Within revPBE, wurtzite zinc telluride (P63mc, #186) is found to have a unit-cell volume of 121.3 Å³, a number of atoms in the cell of 4 and a volume per atom of 30.32 Å³.

Ti5Se4 (I4/m) was studied in MACE-MPA-0 (machine-learned potential), where its volume of the unit cell equals 332.8 Å³ and its number of atoms in the cell equals 18.

XeC2O4F2 (C2/m, #12) was studied in rVV10, where its unit cell volume (18 atoms) equals 302.3 Å³ and its volume per atom equals 16.79 Å³.

Pt3CuAl4 intermetallic (R3, #146) was studied in PET-OMat-S (machine-learned potential), where its unit cell volume (hexagonal axes) equals 350.2 Å³ and its number of formula units Z equals 3.

ZrNbO4F (P2221) was studied in r2SCAN+rVV10, where its unit cell volume equals 185.1 Å³, its number of atoms in the cell equals 14 and its volume per atom equals 13.22 Å³.

NaAlS2 (P-3m1) was studied in DFT (PBEsol), where its cell volume V (Z = 1) equals 71.35 Å³ and its volume per atom equals 17.84 Å³.

AgSn2 (Fm-3m) was studied in r2SCAN meta-GGA, where its volume of the conventional unit cell equals 303.9 Å³, its number of atoms in the cell equals 12 and its volume per atom equals 25.33 Å³.

Within DFT (PBEsol), CTi2 (P-3m1, #164) is found to have a unit cell volume (3 atoms) of 38.84 Å³.

the gadolinium zirconium oxide Gd3ZrO (P-4m2, #115) was studied in DFT (PBEsol), where its unit cell volume equals 110.4 Å³, its number of formula units Z equals 1 and its volume per atom equals 22.08 Å³.

Ca2PdAu3Cd2 (P3m1) was studied in MACE-MPA-0 (machine-learned potential), where its unit cell volume equals 178.9 Å³ and its number of atoms in the cell equals 8.

the titanium molybdenum nitride TiMoN2 (P-6m2, #187) was studied in DFT (PBE), where its unit cell volume (Z = 1) equals 39.69 Å³ and its volume per atom equals 9.921 Å³.

Within rev-vdW-DF2, SrCaPb2TeS3 (Pm, #6) is found to have a unit cell volume of 230.4 Å³ and a number of atoms in the cell of 8.

the cobalt gold oxide CoAuO2 (P63/mmc, #194) was studied in r2SCAN meta-GGA, where its conventional cell volume (16 atoms) equals 175.2 Å³.

ZrAuGa2 intermetallic (P4/mmm, #123) was studied in PET-OMat-S (machine-learned potential), where its unit-cell volume equals 71.33 Å³, its number of formula units Z equals 1 and its volume per atom equals 17.83 Å³.

Within r2SCAN meta-GGA, the rubidium terbium cadmium telluride RbTbCdTe3 (Cmcm, #63) is found to have a cell volume (Z = 4) of 877.9 Å³.

Within DFT (PBEsol), CrB-type nickel monoboride is found to have a unit-cell volume (Z = 4) of 62.76 Å³ and a volume per atom of 7.845 Å³.

TiP2O6F2 (P-3) was studied in SevenNet-l3i5+D3(BJ) (machine-learned potential), where its cell volume V (Z = 1) equals 145.9 Å³.

the sodium lanthanum tin oxide NaLaSn2O6 (Pmm2, #25) was studied in MACE-MPA-0 (machine-learned potential), where its unit-cell volume (Z = 1) equals 136.2 Å³ and its volume per atom equals 13.62 Å³.

Within HSE06+D3, ZnAlSbBr2 (C2221, #20) is found to have a conventional cell volume of 575.6 Å³ and a number of atoms in the cell of 20.

Within r2SCAN meta-GGA, La2TaNb3Co4 intermetallic (C222, #21) is found to have a unit-cell volume (20 atoms) of 375.4 Å³ and a volume per atom of 18.77 Å³.

sulfuric anhydride (P21/c, #14) was studied in r2SCAN+rVV10, where its unit-cell volume (Z = 4) equals 203.3 Å³.

Within DFT (PBEsol), LuPt3Ge (P4mm) is found to have a conventional cell volume (Z = 1) of 91.01 Å³ and a volume per atom of 18.20 Å³.

Within r2SCAN+rVV10, RuGa2 intermetallic (Fddd, #70) is found to have a volume of the unit cell of 332.6 Å³ and a number of formula units Z of 8.

Within HSE06 hybrid DFT, alpha-lithium metaaluminate is found to have a volume of the conventional unit cell (hexagonal axes, 12 atoms) of 95.64 Å³.